Calculated properties

CdZn3S2Se2 (No. 160); DFT (LDA); cell volume V (hexagonal axes) 516.2 Å³; number of formula units Z 3; volume per atom 21.51 Å³
KInCl3 (No. 148); SevenNet-l3i5 (machine-learned potential); cell volume V (hexagonal axes, Z = 6) 975.1 Å³
W2RuPt9 (No. 123); HISS; cell volume V (Z = 1) 179.1 Å³; volume per atom 14.93 Å³
zinc-blende GaP (No. 216); PET-MAD-S 1.6+D3(BJ) (machine-learned potential); cell volume V 159.3 Å³; number of formula units Z 4; volume per atom 19.92 Å³
C18H10F2N2 (No. 14); rVV10; cell volume V (64 atoms) 610.5 Å³
Ti7Sb (No. 139); DFT (PBEsol); cell volume V (Z = 2) 272.3 Å³
PdSi2 (No. 140); WC; cell volume V 179.1 Å³; number of formula units Z 4; volume per atom 14.93 Å³
KLaTi2O6 (No. 38); PBEsol+U; cell volume V 239.7 Å³; number of formula units Z 2